DFT results

When ZrScRh10 in C2/m is calculated with PBEsol+DMFT, the Sommerfeld coefficient γ is 41.66 mJ/(mol K²).

We ran r2SCAN+rVV10 on tetragonal Al2BiAs in I-42d and found that its isochoric heat capacity CV at T = 50 K is 29.6 J/(mol K), its isochoric heat capacity CV at T = 100 K is 54.0 J/(mol K), its isochoric heat capacity CV at T = 200 K is 80.8 J/(mol K), its isochoric heat capacity CV at T = 298 K is 90.4 J/(mol K), its isochoric heat capacity CV at T = 600 K is 97.2 J/(mol K) and its isochoric heat capacity CV at T = 1000 K is 98.8 J/(mol K).